According to r²SCAN, RhPt3Sn4 [P2/m] has a states at Fermi level with spin-orbit coupling of 0.40 per eV per atom.

At the r2SCAN+U level, NiPtCrO6 [P-31c] shows a calculated band gap of 0.00 eV.

At the r2SCAN+rVV10 with HSE06 band edges level, Ru (10-10)/ML HfSe2 (remark: this method failed a lab check: a barrier's change between two contacts, against spectra) shows an electron barrier of 0.301 eV and a hole barrier of 0.835 eV.

At the r2SCAN+rVV10 level, silicon telluride (Si2Te3) [P-31m] shows an absorption of a small sphere in water (400 to 700 nm) of 6.4 μm²/μm³ and an absorption of a small sphere in water (700 to 1350 nm) of 2.4 μm²/μm³.

At the r2SCAN+rVV10 level, C14H8Cl4N2OS [P-1] shows an electron density of states mass of 8.1 m_e, an effective density of conduction states at 300 K of 5.8e+20 per cm³, a distance to the next conduction band of 0.00 eV, a hole mass of 39 m_e, a hole density of states mass of 13 m_e and an effective density of valence states at 300 K of 1.2e+21 per cm³.

At the r²SCAN level, RbSbO2 [C2/c] shows an electron Frohlich coupling of 3.51, an electron polaron binding of 153 meV, an electron polaron mass of 2.4 m_e, a hole Frohlich coupling of 6.98 and a mean longitudinal polar phonon of 41 meV.

According to r2SCAN + SOC, NiPd5 [P4/mmm] has a spin magnetisation of 0.37 T.

According to r²SCAN, CoIr [R-3m] has a states at Fermi level with spin-orbit coupling of 1.11 per eV per atom and a cohesive energy with spin-orbit coupling of 5.47 eV/atom.

At the r2SCAN shifted to the HSE06 gap level, beta-sodium gallate shows a refractive index at 589 nm (along a) of 1.69, a refractive index at 589 nm (along b) of 1.69 and a refractive index at 589 nm (along c) of 1.68.

At the r2SCAN+rVV10 level, BiRu2O5 [P2_1/m] shows a density of 8.71 g/cm³, an energy above competing phases of 177 meV/atom and a cohesive energy of 4.83 eV/atom.

According to r²SCAN, V2Rh5Pt [Amm2] has a colour CIELAB (L*) of 88, a colour CIELAB (a*) of 0.00, a colour CIELAB (b*) of 0.00 and a colour CIELAB (C*) of 0.00.

At the MACE-MPA-0 (machine-learned potential) level, Y2Zr2Se3S3 [Pm] shows a volume of 25.8 Å³/atom.